SrB$_4$S$_7$ (Pmn2$_1$) (temperature: 300 K) was studied in r2SCAN, where its phononic part of the thermal conductivity equals 4.5 W m⁻¹ K⁻¹, its lattice thermal conductivity κ$_l$ in the absence of isotopic disorder equals 4.6 W m⁻¹ K⁻¹, its κ$_{ph}$ with boundary scattering for 100 nm grains equals 3.1 W m⁻¹ K⁻¹, its thermal diffusivity of the lattice equals 2.3 mm²/s, its volumetric heat capacity at constant volume equals 1.90 MJ/(m³ K) and its anharmonic phonon line width in % of frequency (heat-capacity-weighted average) equals 1.1.

MnV$_2$Se$_2$S$_2$ (C2/m) (temperature: 600 K) was studied in r2SCAN, where its a-axis phonon thermal conductivity κ$_{ph}$ equals 1.5 W m⁻¹ K⁻¹, its b-direction phonon thermal conductivity k$_{ph}$ equals 2.5 W m⁻¹ K⁻¹ and its κ$_L$ along c equals 2.0 W m⁻¹ K⁻¹.

ZnInGaO$_4$ (Cmcm) (temperature: 300 K) was studied in r2SCAN, where its a-axis phonon thermal conductivity κ$_{ph}$ equals 16 W m⁻¹ K⁻¹, its b-direction phonon thermal conductivity k$_{ph}$ equals 16 W m⁻¹ K⁻¹ and its κ$_L$ along c equals 24 W m⁻¹ K⁻¹.

Within r2SCAN+rVV10, ScInS$_3$ (Cmc2$_1$) (temperature: 600 K) is found to have a phononic part of the thermal conductivity of 2.4 W m⁻¹ K⁻¹, a lattice thermal conductivity κ$_l$ in the absence of isotopic disorder of 2.4 W m⁻¹ K⁻¹, a κ$_{ph}$ with boundary scattering for 100 nm grains of 1.7 W m⁻¹ K⁻¹, a thermal diffusivity of the lattice of 1.4 mm²/s, a volumetric heat capacity at constant volume of 1.73 MJ/(m³ K) and an anharmonic phonon line width in % of frequency (heat-capacity-weighted average) of 4.2.

Within r2SCAN+rVV10, ordered CaTe$_{0.2}$Se$_{0.8}$ (I4/m) (temperature: 300 K) is found to have a phononic part of the thermal conductivity of 8.2 W m⁻¹ K⁻¹, a lattice thermal conductivity κ$_l$ in the absence of isotopic disorder of 8.6 W m⁻¹ K⁻¹, a κ$_{ph}$ with boundary scattering for 100 nm grains of 4.9 W m⁻¹ K⁻¹, a thermal diffusivity of the lattice of 5.6 mm²/s, a volumetric heat capacity at constant volume of 1.46 MJ/(m³ K) and an anharmonic phonon line width in % of frequency (heat-capacity-weighted average) of 1.0.

Within r2SCAN, SrCaLaBiO$_6$ (Pc) (temperature: 300 K) is found to have an a-axis phonon thermal conductivity κ$_{ph}$ of 2.5 W m⁻¹ K⁻¹, a b-direction phonon thermal conductivity k$_{ph}$ of 2.4 W m⁻¹ K⁻¹ and a κ$_L$ along c of 2.4 W m⁻¹ K⁻¹.

Zn$_2$AlCr$_3$S$_8$ (R$\bar{3}$m) (temperature: 600 K) was studied in r2SCAN, where its phononic part of the thermal conductivity equals 8.5 W m⁻¹ K⁻¹, its lattice thermal conductivity κ$_l$ in the absence of isotopic disorder equals 8.5 W m⁻¹ K⁻¹, its κ$_{ph}$ with boundary scattering for 100 nm grains equals 4.6 W m⁻¹ K⁻¹, its thermal diffusivity of the lattice equals 3.8 mm²/s, its volumetric heat capacity at constant volume equals 2.24 MJ/(m³ K) and its anharmonic phonon line width in % of frequency (heat-capacity-weighted average) equals 1.7.

Within r2SCAN, Zn$_3$Sn$_2$O$_7$ (Cmc2$_1$) (temperature: 300 K) is found to have a phononic part of the thermal conductivity of 5.9 W m⁻¹ K⁻¹, a lattice thermal conductivity κ$_l$ in the absence of isotopic disorder of 6.0 W m⁻¹ K⁻¹, a κ$_{ph}$ with boundary scattering for 100 nm grains of 3.6 W m⁻¹ K⁻¹, a thermal diffusivity of the lattice of 2.0 mm²/s, a volumetric heat capacity at constant volume of 2.92 MJ/(m³ K) and an anharmonic phonon line width in % of frequency (heat-capacity-weighted average) of 2.1.

Within r2SCAN, CeOs$_4$B$_4$ (P4$_2$/n) (temperature: 300 K) is found to have a phononic part of the thermal conductivity of 16 W m⁻¹ K⁻¹, a lattice thermal conductivity κ$_l$ in the absence of isotopic disorder of 17 W m⁻¹ K⁻¹, a κ$_{ph}$ with boundary scattering for 100 nm grains of 8.7 W m⁻¹ K⁻¹, a thermal diffusivity of the lattice of 6.4 mm²/s, a volumetric heat capacity at constant volume of 2.55 MJ/(m³ K) and an anharmonic phonon line width in % of frequency (heat-capacity-weighted average) of 0.72.

Within r2SCAN, Ca$_3$Ce$_2$ZrN$_6$ (C2/m) (temperature: 600 K) is found to have a phononic part of the thermal conductivity of 3.1 W m⁻¹ K⁻¹, a lattice thermal conductivity κ$_l$ in the absence of isotopic disorder of 3.1 W m⁻¹ K⁻¹, a κ$_{ph}$ with boundary scattering for 100 nm grains of 2.5 W m⁻¹ K⁻¹, a thermal diffusivity of the lattice of 1.2 mm²/s, a volumetric heat capacity at constant volume of 2.67 MJ/(m³ K) and an anharmonic phonon line width in % of frequency (heat-capacity-weighted average) of 7.9.

HfGeO$_4$ (I4$_1$/a) (temperature: 600 K) was studied in r2SCAN, where its phononic part of the thermal conductivity equals 6.2 W m⁻¹ K⁻¹, its lattice thermal conductivity κ$_l$ in the absence of isotopic disorder equals 6.3 W m⁻¹ K⁻¹, its κ$_{ph}$ with boundary scattering for 100 nm grains equals 4.6 W m⁻¹ K⁻¹, its thermal diffusivity of the lattice equals 1.7 mm²/s, its volumetric heat capacity at constant volume equals 3.63 MJ/(m³ K) and its anharmonic phonon line width in % of frequency (heat-capacity-weighted average) equals 2.4.

Gd$_2$GeB$_2$O$_8$ (Pbcn) (temperature: 600 K) was studied in r2SCAN, where its a-axis phonon thermal conductivity κ$_{ph}$ equals 3.7 W m⁻¹ K⁻¹, its b-direction phonon thermal conductivity k$_{ph}$ equals 3.7 W m⁻¹ K⁻¹ and its κ$_L$ along c equals 2.3 W m⁻¹ K⁻¹.

Within r2SCAN, FeAl$_2$ (Fddd) (temperature: 600 K) is found to have an a-axis phonon thermal conductivity κ$_{ph}$ of 7.3 W m⁻¹ K⁻¹, a b-direction phonon thermal conductivity k$_{ph}$ of 7.0 W m⁻¹ K⁻¹ and a κ$_L$ along c of 7.9 W m⁻¹ K⁻¹.

ferroelectric CsH$_2$AsO$_4$ (temperature: 300 K) was studied in r2SCAN, where its phononic part of the thermal conductivity equals 1.4 W m⁻¹ K⁻¹, its lattice thermal conductivity κ$_l$ in the absence of isotopic disorder equals 1.4 W m⁻¹ K⁻¹, its κ$_{ph}$ with boundary scattering for 100 nm grains equals 1.3 W m⁻¹ K⁻¹, its thermal diffusivity of the lattice equals 0.91 mm²/s, its volumetric heat capacity at constant volume equals 1.58 MJ/(m³ K) and its anharmonic phonon line width in % of frequency (heat-capacity-weighted average) equals 7.1.

α-TeO$_2$ (temperature: 600 K) was studied in r2SCAN, where its phononic part of the thermal conductivity equals 1.9 W m⁻¹ K⁻¹, its lattice thermal conductivity κ$_l$ in the absence of isotopic disorder equals 1.9 W m⁻¹ K⁻¹, its κ$_{ph}$ with boundary scattering for 100 nm grains equals 1.7 W m⁻¹ K⁻¹, its thermal diffusivity of the lattice equals 0.72 mm²/s, its volumetric heat capacity at constant volume equals 2.57 MJ/(m³ K) and its anharmonic phonon line width in % of frequency (heat-capacity-weighted average) equals 6.7.

β-B4O7Zn (T/K = 600) was studied in r2SCAN, where its phononic part of the thermal conductivity equals 11 W m⁻¹ K⁻¹, its lattice thermal conductivity κ$_l$ in the absence of isotopic disorder equals 11 W m⁻¹ K⁻¹, its κ$_{ph}$ with boundary scattering for 100 nm grains equals 7.6 W m⁻¹ K⁻¹, its thermal diffusivity of the lattice equals 2.4 mm²/s, its volumetric heat capacity at constant volume equals 4.38 MJ/(m³ K) and its anharmonic phonon line width in % of frequency (heat-capacity-weighted average) equals 1.8.